First-principles data

Crystal  Space group  Theory  Remark  Alloy formation enthalpy from the C2 parent compounds Cd2Ge2PAs3 and Cd2Ge2PBi3 [meV/atom]
Cd2Ge2PBi2As  C2  AM05  doubtful: it includes the strain energy of another functional's geometry  33.79